Simulation summary

olivine-type LiInSiO4, holes; HSE06 + spin-orbit coupling; Seebeck coefficient at 300 K (doping 1e+18 per cm³): 744 μV/K; Seebeck coefficient at 300 K (doping 1e+19 per cm³): 546 μV/K; Seebeck coefficient at 300 K (doping 1e+20 per cm³): 348 μV/K; Seebeck coefficient at 300 K (doping 1e+21 per cm³): 156 μV/K
C10H10Br2Cl4CoN2 (P-1); r2SCAN+rVV10; formation energy: -0.24 eV/atom
Pb2(SO4)F2 (20-1) (C2/c), O2F-terminated, with Pb beneath, from the bulk band edges; HSE06; surface ionization energy: 7.11 eV
ScCoIr2B (P4/mmm); r2SCAN + spin-orbit coupling; orbital moments (spins along c, Sc): -0.003 μB; orbital moments (spins along c, Co): 0.051 μB
Ca3N2 (calcium nitride) (P-3m1); r2SCAN; energy above hull: 87 meV/atom; cohesive energy: 4.03 eV/atom; density: 2.87 g/cm³ [experimental value: Ca3N2 (cubic, Ia-3): density 2.54 g/cm³]
Zn5In2S8 (I-4m2); r2SCAN; bulk over shear modulus: 2.08; longitudinal sound speed: 4.84 km/s; transverse sound speed: 2.62 km/s; mean sound speed: 2.92 km/s; Debye temperature: 312 K; minimum lattice thermal conductivity: 0.72 W/(m K)
Cu2FeGeS4 (I-4); r2SCAN; field gradient Vzz (Fe): 12.5 ×10²¹ V/m²; field gradient's asymmetry (Fe): 0.01; field gradient Vzz (Ge): -0.25 ×10²¹ V/m²; field gradient's asymmetry (Ge): 0.16; quadrupole coupling size (Ge): 1.21 MHz; highest NQR line (Ge): 0.201 MHz
Rb2ScGaI6 (rubidium scandium gallium iodide) (R-3); r2SCAN+rVV10; nearest neighbours (Sc–I): 2.89 Å; nearest neighbours (Ga–I): 3.16 Å; nearest neighbours (Rb–I): 3.65 Å
CaZnAsCl (R-3m); r2SCAN+rVV10 shifted to the HSE06 gap; calculated onset above band gap: 0.73 eV; onset of direct absorption at 10 per μm: 2.97 eV; direct absorption at 589 nm: 0.033 per μm; efficiency of an ideal solar cell 0.5 μm thick by direct absorption: 8.6 %
HfSn5N8 (R-3m); PET-OMat-S (machine-learned potential); bulk modulus: 161 GPa
Ta-W-Ru compound Ta2W4Ru (R-3m); PBEsol+DMFT; calculated band gap: 0.00 eV
Cs4HgSb2 (R-3m); r2SCAN+rVV10; mean Bader charge (Cs): 0.71 e; mean Bader charge (Hg): -0.50 e; mean Bader charge (Sb): -1.16 e
Ag-Au-Zn compound AgAuZn14 (Amm2); r2SCAN; states at Fermi level with spin-orbit coupling: 0.19 per eV per atom
orthorhombic CaGeO3 perovskite, Ge antisite on the Ca site, under the most favorable growth conditions for the defect; r2SCAN with HSE06 band edges (remark: further charges may be stable); formation energy with Fermi level in mid gap: 1.15 eV
Na4OsO5 (sodium osmium oxide) (I4); r2SCAN; nearest neighbours (Os–O): 1.88 Å; nearest neighbours (Na–O): 2.29 Å
ZrGeTe (P4/nmm); r2SCAN; resistivity rise at 300 K: 0.37 % per K; resistivity at 77 K: 2.7 μΩ cm; resistivity of 8nm wire along best of three axes at 300 K: 38 μΩ cm; current weighted mean free path at 300 K: 16 nm; Drude lifetime at 300 K: 21 fs; electronic thermal conductivity by Wiedemann Franz at 300 K: 38 W/(m K)
Ca-Rh-In compound Ca2RhIn3 (P6_3/mmc); r2SCAN; wavelength (dip in reflectance): 570 nm; reflectance (dip in reflectance): 54 %
MgTi4O8 (magnesium titanium oxide) (F-43m); r2SCAN (remark: the magnetic order is undecided); largest atomic moment: 0.25 μB; magnetisation: 0.00 T; size of the spin polarisation at Fermi level: 0.00 %; lead of parallel spins over the best other order: -3 meV per magnetic atom
Pr-Pd-Hg compound PrPdHg (P-62m); r2SCAN; resistivity times mean free path along worst axis: 24.0 ×10⁻¹⁶ Ω m²
Na3B3O4(OH)4 (Cc); r2SCAN; elastic constant (C11): 97.4 GPa; elastic constant (C12): 35.0 GPa; elastic constant (C13): 30.1 GPa; elastic constant (C22): 94.0 GPa; elastic constant (C23): 42.1 GPa; elastic constant (C33): 51.3 GPa
SnSbBS4 (P2_1); r2SCAN+rVV10; bulk modulus: 21 GPa
Sn6TeSe5 (C2/m); r2SCAN+rVV10; mean Bader charge (Sn): 0.87 e; mean Bader charge (Te): -0.70 e; mean Bader charge (Se): -0.91 e
Ba-Mg-Zn compound BaMg11Zn (C2/m); r2SCAN; shear modulus: 25.3 GPa; Young's modulus: 61.4 GPa; Poisson ratio: 0.21; density: 2.46 g/cm³; hydrostatic bulk modulus: 35.9 GPa; universal anisotropy index: 0.39
Pb2TiVO6 (lead titanium vanadium oxide) (I4mm); r2SCAN; largest atomic moment: 0.69 μB; magnetisation: 0.00 T; lead of parallel spins over the best other order: -10 meV per magnetic atom